{"formula": "Pd₂In", "sg": "Pnma", "xc": "r2SCAN", "phonon-limited resistivity at 300 K [μΩ cm]": 11.0}
{"formula": "CaRhCu4", "sg": "F-43m", "xc": "PBEsol", "phonon-limited resistivity at 300 K [μΩ cm]": 21.5}
{"formula": "LaAu₂Zn₃", "sg": "P6/mmm", "case": "fixed LaRh₂Zn₃ cell", "xc": "PBEsol", "phonon-limited resistivity at 300 K [μΩ cm]": 24.1}
{"formula": "SrCaPtAl", "sg": "R3m", "xc": "PBEsol", "phonon-limited resistivity at 300 K [μΩ cm]": 34.2}
{"formula": "Au₇Cu", "sg": "Fm-3m", "xc": "PBEsol", "phonon-limited resistivity at 300 K [μΩ cm]": 3.7}
{"formula": "CaYPt₂", "sg": "P4/mmm", "xc": "r2SCAN", "phonon-limited resistivity at 300 K [μΩ cm]": 6.9}
{"formula": "tetradymite-type Hf₂PTe₂", "xc": "r2SCAN", "phonon-limited resistivity at 300 K [μΩ cm]": 42.0}
{"formula": "ScPdGaAl₄", "sg": "P4/mmm", "xc": "r2SCAN", "phonon-limited resistivity at 300 K [μΩ cm]": 13.2}
{"formula": "PtAg₅", "sg": "P4/mmm", "xc": "r2SCAN", "phonon-limited resistivity at 300 K [μΩ cm]": 3.0}
{"formula": "Zr2PdCu3In2", "sg": "P-4m2", "xc": "r2SCAN", "phonon-limited resistivity at 300 K [μΩ cm]": 19.5}
{"formula": "Pt₂Te", "sg": "P6₃/mmc", "xc": "PBEsol + spin-orbit coupling", "phonon-limited resistivity at 300 K [μΩ cm]": 18.0}
{"formula": "MgWPt₂", "sg": "P4/mmm", "xc": "PBEsol", "phonon-limited resistivity at 300 K [μΩ cm]": 13.3}
{"formula": "Ir₂CuAl", "sg": "P4/mmm", "xc": "PBEsol", "phonon-limited resistivity at 300 K [μΩ cm]": 17.8}
{"formula": "rock-salt ScBi", "sg": "Fm-3m", "xc": "PBEsol + spin-orbit coupling", "phonon-limited resistivity at 300 K [μΩ cm]": 22.0}
{"formula": "HfTi2O", "sg": "Cmmm", "xc": "PBEsol", "phonon-limited resistivity at 300 K [μΩ cm]": 22.9}
{"formula": "MnPt₂", "sg": "I4₁/amd", "xc": "PBEsol", "phonon-limited resistivity at 300 K [μΩ cm]": 20.0}
{"formula": "CaNi₂P₂", "sg": "I4/mmm", "xc": "r2SCAN", "phonon-limited resistivity at 300 K [μΩ cm]": 14.0}
{"formula": "RhPd", "sg": "P-3m1", "xc": "r2SCAN", "phonon-limited resistivity at 300 K [μΩ cm]": 16.3}
{"formula": "CuAl", "sg": "Cmme", "observed": "CuAl (body-centered orthorhombic): resistivity = 11.4 μΩ cm", "xc": "PBEsol", "phonon-limited resistivity at 300 K [μΩ cm]": 7.3}
{"formula": "PdAgCu", "sg": "P3m1", "xc": "PBEsol", "phonon-limited resistivity at 300 K [μΩ cm]": 3.2}
{"formula": "Pd₄Se", "sg": "P-42₁c", "xc": "r2SCAN", "phonon-limited resistivity at 300 K [μΩ cm]": 54.0}
{"formula": "ScNi₄Cd", "sg": "F-43m", "xc": "r2SCAN", "phonon-limited resistivity at 300 K [μΩ cm]": 12.0}
{"formula": "Ni₂ZnGe", "sg": "Fm-3m", "xc": "r2SCAN", "phonon-limited resistivity at 300 K [μΩ cm]": 15.0}
{"formula": "Sc₂VCo₃", "sg": "R-3m", "xc": "r2SCAN", "phonon-limited resistivity at 300 K [μΩ cm]": 17.0}